NaCl-type lanthanum monophosphide, oxygen-for-phosphorus substitution by r2SCAN+rVV10 with HSE06 band edges => (+/0) level relative to the valence band maximum 0.12 eV, donor ionization energy (+/0) 0.00 eV
Hf3Y4O12 (P-1), oxygen monovacancy, on the 2i (0.33, 0.42, 0.53) site by r2SCAN with HSE06 band edges (remark: further charges may be stable) => (2+/+) level relative to the valence band maximum 3.83 eV, (2+/+) level's depth below the conduction band minimum 2.29 eV, (+/0) level relative to the valence band maximum 4.23 eV, donor ionization energy (+/0) 1.89 eV
HgAg4Ge2S7 (Cc), germanium monovacancy, on the 4a site, fractional coordinates 0.35, 0.33, 0.78 by HSE (remark: further charges may be stable) => (0/2-) level relative to the valence band maximum 1.15 eV
baddeleyite (zirconium(IV) oxide), vacancy–germanium complex (V_Zr–Ge_Zr) by PBE0 (remark: the host may rearrange around Ge_Zr–v_Zr(0); the host may rearrange around Ge_Zr–v_Zr(-2)) => (0/2-) level relative to the valence band maximum 2.28 eV
β-strontium carbodiimide (R-3m), nickel-for-strontium substitution by HSE => (+/0) level relative to the valence band maximum 0.11 eV, donor ionization energy (+/0) 4.28 eV, acceptor ionization energy (0/-) 2.75 eV, (0/-) level's depth below the conduction band minimum 1.63 eV, (-/2-) level relative to the valence band maximum 4.27 eV, (-/2-) level's depth below the conduction band minimum 0.11 eV
hexagonal germanium(IV) oxide, silicon–fluorine complex (Si_Ge–F_O) by PBE0 (remark: F_O–Si_Ge(-1) has rearranged away from the named sites) => (+/-) level relative to the valence band maximum 4.85 eV
ErNaO2 (C2/c), chlorine-for-oxygen substitution, 8f site, fractional coordinates 0.21, 0.44, 0.21 by r2SCAN with HSE06 band edges (remark: further charges may be stable; 4f levels left out) => (+/0) level relative to the valence band maximum 5.25 eV, donor ionization energy (+/0) 0.62 eV
Ruddlesden-Popper Ba2ZrO4 (I4/mmm), Zr on Ba's site by HSE (remark: further charges may be stable) => (2+/+) level relative to the valence band maximum 4.21 eV, (2+/+) level's depth below the conduction band minimum 0.39 eV, (+/0) level relative to the valence band maximum 4.46 eV, donor ionization energy (+/0) 0.14 eV
ordered Hf0.75Zr0.25S2 (R-3m), native zirconium interstitial by r2SCAN+rVV10 with HSE06 band edges (remark: further charges may be stable) => (4+/3+) level relative to the valence band maximum 0.92 eV, (4+/3+) level's depth below the conduction band minimum 0.78 eV, (3+/2+) level relative to the valence band maximum 1.09 eV, (3+/2+) level's depth below the conduction band minimum 0.61 eV, (2+/+) level relative to the valence band maximum 1.27 eV, (2+/+) level's depth below the conduction band minimum 0.44 eV
SnAl4Se7 (Pc), indium-for-tin substitution by DD-RSH-CAM => (+/0) level relative to the valence band maximum 1.43 eV, donor ionization energy (+/0) 2.22 eV, acceptor ionization energy (0/-) 1.53 eV, (0/-) level's depth below the conduction band minimum 2.12 eV
glassy La2O3, chlorine interstitial, mean value for the sites sampled by r²SCAN (remark: the same calculation in HSE06 failed its lab check; a learned potential made the glass) => acceptor ionization energy (0/-) 0.27 eV
indium gallium zinc oxide (InGaZnO4) (P2/m), vacancy–zinc complex (V_Ga–Zn_Ga), long-range-ordered alloy by r²SCAN (remark: the host may rearrange around Zn_Ga–v_Ga(0); the host may rearrange around Zn_Ga–v_Ga(-1)) => acceptor ionization energy (0/-) 0.74 eV
CdCu2SiTe2S2 (Fmm2), copper monovacancy by HSE => acceptor ionization energy (0/-) 0.05 eV, (0/-) level's depth below the conduction band minimum 1.12 eV
TlPt2Se3 (P-3m1), Cl on Se's site by r2SCAN with HSE06 band edges => (+/0) level relative to the valence band maximum 0.52 eV, donor ionization energy (+/0) 0.47 eV, acceptor ionization energy (0/-) 0.86 eV, (0/-) level's depth below the conduction band minimum 0.13 eV
In2Sr2O5 (C2/m), hydrogen interstitial by r2SCAN with HSE06 band edges => (+/0) level relative to the valence band maximum 3.01 eV, donor ionization energy (+/0) 0.02 eV
rhombohedral C3S, carbon-for-oxygen substitution, 9b position, fractional coordinates 0.12, 0.88, 0.46 by r2SCAN with HSE06 band edges (remark: The perfect crystal gains by a distortion that a defect or a carrier set off in another calculation, so it is probably unstable at 0 K, and these numbers are for the undistorted form) => (3+/2+) level relative to the valence band maximum 0.94 eV, (3+/2+) level's depth below the conduction band minimum 3.88 eV, (2+/+) level relative to the valence band maximum 1.59 eV, (2+/+) level's depth below the conduction band minimum 3.23 eV, (-/2-) level relative to the valence band maximum 3.77 eV, (-/2-) level's depth below the conduction band minimum 1.05 eV
Rh2O3(II)-type diindium trioxide, vanadium-for-indium substitution by r2SCAN with HSE06 band edges (remark: further charges may be stable) => (2+/+) level relative to the valence band maximum 1.83 eV
MgSrBaSi2O7 (P21), lithium-for-strontium substitution by DD-RSH-CAM (remark: further charges may be stable) => acceptor ionization energy (0/-) 2.75 eV, (0/-) level's depth below the conduction band minimum 5.87 eV
MgB9N (R-3m), phosphorus-for-nitrogen substitution by r2SCAN with HSE06 band edges => (+/0) level relative to the valence band maximum 0.11 eV, donor ionization energy (+/0) 2.26 eV
Zn3YN3 (P63/mmc), magnesium-for-yttrium substitution by r2SCAN with HSE06 band edges => acceptor ionization energy (0/-) 0.03 eV, (0/-) level's depth below the conduction band minimum 1.82 eV
monocalcium gallate (CaGa2O4) (Pna21), gallium monovacancy, on the 4a site, fractional coordinates 0.15, 0.24, 0.35 by HSE => (-/3-) level relative to the valence band maximum 2.62 eV, (-/3-) level's depth below the conduction band minimum 2.25 eV
ZrCa2O4 (Pbam), cobalt-for-zirconium substitution by r2SCAN with HSE06 band edges (remark: further charges may be stable) => (2-/3-) level relative to the valence band maximum 5.40 eV
andalusite (Al2SiO5), native oxygen interstitial by HSE => (2+/+) level relative to the valence band maximum 0.28 eV, (2+/+) level's depth below the conduction band minimum 6.54 eV, (+/0) level relative to the valence band maximum 1.24 eV, donor ionization energy (+/0) 5.58 eV, acceptor ionization energy (0/-) 2.39 eV, (0/-) level's depth below the conduction band minimum 4.44 eV
strontium thiocyanate (Sr(SCN)2) (C2/c), oxygen-for-nitrogen substitution by HSE => (+/0) level relative to the valence band maximum 2.54 eV, donor ionization energy (+/0) 2.47 eV, acceptor ionization energy (0/-) 3.38 eV, (0/-) level's depth below the conduction band minimum 1.62 eV